Calculated properties

crystal & symmetry & method & remark & spontaneous polarisation [μC/cm²] & switching barrier upper bound [meV/atom] & polar well depth upper bound [meV/atom] & ideal switching field upper bound [MV/cm] & non-polar reference's energy above the crystal [meV/atom] \\
\hline
Mg2O6TeZn & R3, no. 146 & r2SCAN & - & 77.2 & 104 & 54.4 & 74.6 & 54.4 \\
h-thulium orthoferrite & - & r2SCAN+U & 4f levels left out & 8.1 & 3.6 & 3.6 & 9.2 & 3.6 \\